GaAl$_3$N$_2$As$_2$ (Cm) by GGA-PBEsol => formation energy -0.51 eV per atom
Cd$_6$S$_2$SeTe$_3$ (P3m1) by SCAN (remark: doubtful: it includes the strain energy of another functional's geometry) => formation energy -0.57 eV per atom
Zr$_7$C$_2$ (P6$_3$/mmc) by r²SCAN => formation energy -0.47 eV per atom
Ti$_{20}$V$_3$O$_{48}$ (Cm) by r2SCAN+U => formation energy -3.09 eV per atom
Zn$_2$Mn$_3$O$_8$ (P6$_3$mc) by HSE => formation energy -1.63 eV per atom
Cs$_2$KAt$_3$ (P-3m1) by r2SCAN+rVV10 => formation energy -1.54 eV per atom
zinc silicon arsenide (P-4m2) by r2SCAN+rVV10 => formation energy -0.22 eV per atom; vs lab value: ZnSiAs2 (I-42d): formation enthalpy = -92.9 kJ/mol
Fe$_4$O$_5$ (Cmcm) by PBE0 => formation energy -1.61 eV per atom
Ba$_2$Ni$_2$Al (Immm) by r²SCAN => formation energy -0.10 eV per atom
VPd$_3$Pt$_4$ (I4/mmm) by r²SCAN => formation energy -0.28 eV per atom
La$_2$YO$_3$ (P-3m1) by HSE (remark: doubtful: it includes the strain energy of another functional's geometry) => formation energy -2.90 eV per atom
CsScZr$_2$N$_4$ (P6$_3$/mmc) by r2SCAN+rVV10 => formation energy -1.69 eV per atom
Y$_6$Ge$_2$PSe$_3$ (C2/m) by r²SCAN => formation energy -1.78 eV per atom
In$_2$Al$_2$NSb$_3$ (P3m1) by r²SCAN => formation energy 0.02 eV per atom
Hf2Co2Zn (Immm) by SevenNet-l3i5 (machine-learned potential) => formation energy -0.43 eV per atom
Zn$_2$HfTiN$_4$ (Pmn2$_1$) by HSE => formation energy -0.98 eV per atom
lead tetragermanate (C2) by HSE => formation energy -1.62 eV per atom
Y$_2$Pt$_2$In (P4/mbm) by r²SCAN => formation energy -1.21 eV per atom
RbSc$_3$Ru$_2$Sn (I4/mmm) by r²SCAN => formation energy -0.50 eV per atom
Sr0.875Ba0.125Gd2O4 (Pnma), random alloy by r²SCAN => formation energy -3.50 eV per atom
Ti$_3$TaW$_2$C$_6$ (P6$_3$mc) by r²SCAN => formation energy -0.69 eV per atom
TiPoO4 (I41/a) by r2SCANh => formation energy -2.17 eV per atom
CsRb$_3$Ag$_2$As$_2$ (Pm) by r2SCAN+rVV10 => formation energy -0.47 eV per atom
Ba$_3$Bi$_2$ (I-42d) by r2SCAN+rVV10 => formation energy -1.18 eV per atom
Bi3In5S12 (C2/m) by r²SCAN => formation energy -0.63 eV per atom
Ba$_2$Ni$_2$In (R-3m) by GGA-PBEsol => formation energy -0.16 eV per atom
Y$_2$AuIn (P4/mmm) by HSE (remark: doubtful: it includes the strain energy of another functional's geometry) => formation energy -0.77 eV per atom
Hf$_4$CoSi (I422) by r²SCAN => formation energy -0.44 eV per atom
NbNiRhGa (I-4m2) by r²SCAN => formation energy -0.49 eV per atom
RuIrO$_4$ (Cmmm) by r²SCAN => formation energy -1.08 eV per atom
DyRu2SiC (Cmcm) by r²SCAN => formation energy -0.71 eV per atom
ZrTiMnIr (F-43m) by r²SCAN => formation energy -0.53 eV per atom